{"compound": "PdNbSi", "space_group": "Pnma", "method": "r2SCAN+rVV10", "magnetic moment per formula unit [μB]": 0.00}
{"compound": "Pt₂LaO₄", "space_group": "I4₁/a", "method": "r2SCAN meta-GGA", "magnetic moment [μB/formula unit]": 0.00}
{"compound": "PtTl", "space_group": "P6/mmm", "method": "r2SCAN+rVV10", "net moment [μB/formula unit]": 0.00}
{"compound": "Mg2Ga2O5", "space_group": "C2/m", "method": "r2SCAN meta-GGA", "total spin moment [μB/formula unit]": 0.00}
{"compound": "TaRuBiO₇", "space_group": "P2₁/c", "method": "r2SCAN+rVV10", "magnetic moment [μB per formula unit]": 0.00}
{"compound": "YHO", "space_group": "Pnma", "method": "r2SCAN meta-GGA", "total magnetic moment [μB per formula unit]": 0.00}
{"compound": "Al₃Mn₂Cu", "space_group": "P4/mmm", "method": "WC", "remark": "other calculations of this phase find no net moment", "magnetic moment [μB per formula unit]": 4.18}
{"compound": "Cu₃Sb", "space_group": "P2₁/c", "method": "r2SCAN meta-GGA", "net magnetic moment per formula unit [μB]": 0.00}
{"compound": "CoPd7", "space_group": "Fm-3m", "method": "WC", "remark": "doubtful: the cell isn't fully relaxed", "total spin moment per formula unit [μB]": 4.14}
{"compound": "RhAcTe", "space_group": "F-43m", "method": "r2SCAN meta-GGA", "magnetic moment [μB per formula unit]": 0.00}
{"compound": "Na₂SiS₃", "space_group": "Cc", "method": "r2SCAN+rVV10", "total magnetic moment per formula unit [μB]": 0.00}
{"compound": "Cd3BeS4", "space_group": "Pmn21", "method": "r2SCAN+rVV10", "total spin moment [μB per formula unit]": 0.00}
{"compound": "Zr₂In₂CdS₈", "space_group": "Imm2", "method": "r2SCAN meta-GGA", "net moment [μB/formula unit]": 0.00}
{"compound": "AuLiGe₂Cl₆", "space_group": "P1", "method": "r2SCAN meta-GGA", "total spin moment per formula unit [μB]": 0.00}
{"compound": "Ge5Te4Se", "space_group": "I4/mmm", "method": "HSE06+D3", "total magnetic moment [μB per formula unit]": 0.00}
{"compound": "HgAg₂Br₄", "space_group": "Fd-3m", "method": "r2SCAN+rVV10", "net magnetic moment [μB per formula unit]": 0.00}